We ran PBEsol on HfTi2O6 (P-31m) and found that its lowest optical phonon at the zone centre (negative if imaginary) is -27.52 cm⁻¹, its mean electronic relative permittivity is 6.397, its long-wavelength refractive index (mean over directions) is 2.529 and its birefringence (extraordinary less ordinary index) is -0.230.
When wurtzite zinc oxide (+2.4% biaxial (10-10) strain at constant perpendicular cell length) is calculated with r2SCAN, the lowest optical phonon at the zone centre (negative if imaginary) is 96.17 cm⁻¹.
When WV2TaC4 (Pmm2) is calculated with PET-OMAD-S (machine-learned potential), the lowest optical phonon at the zone centre (negative if imaginary) is 68.59 cm⁻¹.
We ran r2SCAN on ZrIr2Ga (I4/mmm) (lattice parameters set to TiIr2Ga values) and found that its lowest optical phonon at the zone centre (negative if imaginary) is 151.9 cm⁻¹, its resistivity from phonons at 300 K (in the basal plane) is 40.09 μΩ cm, its resistivity from phonons at 300 K (along c) is 3.983 μΩ cm, its electron-phonon coupling constant λ is 0.236 and its electrons' mean free path at 300 K is 17.75 nm.
When Cd3ZnS3Te (P3m1) (-3% biaxial strain in the (0001) plane) is calculated with BEEF-vdW, the lowest optical phonon at the zone centre (negative if imaginary) is 22.61 cm⁻¹.
When In7N3As3Sb (Imm2) (uniaxial strain ε = -0.8% along [001]) is calculated with PET-OMAD-S (machine-learned potential), the lowest optical phonon at the zone centre (negative if imaginary) is 28.97 cm⁻¹.
When In2Ga2AsP3 (R3m) (at p = 1 GPa) is calculated with PBEsol, the lowest optical phonon at the zone centre (negative if imaginary) is 39.40 cm⁻¹.
When w-BN (P63mc) is calculated with PBEsol, the lowest optical phonon at the zone centre (negative if imaginary) is 468.1 cm⁻¹, the mean lattice thermal conductivity at 300 K is 717.2 W/(m K), the lattice thermal conductivity across the c axis at 300 K is 735.9 W/(m K), the lattice thermal conductivity along the c axis at 300 K is 679.9 W/(m K) and the mean lattice thermal conductivity at 300 K with a single isotope of each element is 1337 W/(m K). When BN (cubic, F-43m) is measured, the thermal conductivity is 6 W/(cm K), or 600 W/(m K) (300 K). When BN (hexagonal (α-BN), P63/mmc) is measured, the thermal conductivity is 2.9 W/(m K) (along c). When BN (hexagonal, P63/mmc) is measured, the thermal conductivity is 400 W/(m K) (in the basal plane, 298 K, bulk, approximate).
When anti-rutile dititanium nitride (uniaxial strain ε = -0.75% along [110]) is calculated with PET-OMat-S (machine-learned potential), the lowest optical phonon at the zone centre (negative if imaginary) is 110.4 cm⁻¹.
When BiSbSTeSe (Cm) (+2% biaxial strain in the (100) plane) is calculated with PET-OMat-S+D3(BJ) (machine-learned potential), the lowest optical phonon at the zone centre (negative if imaginary) is 41.50 cm⁻¹.
When KRbH2F4 (I422) (at 4 GPa) is calculated with r2SCAN, the lowest optical phonon at the zone centre (negative if imaginary) is 64.26 cm⁻¹, the mean electronic relative permittivity is 1.980, the long-wavelength refractive index (mean over directions) is 1.407 and the birefringence (extraordinary less ordinary index) is -0.017.
We ran r2SCAN+D3(BJ) on HfSnPt2Se8 (P2/m) (uniaxial strain ε = -2.4% along [100]) and found that its lowest optical phonon at the zone centre (negative if imaginary) is -68.54 cm⁻¹.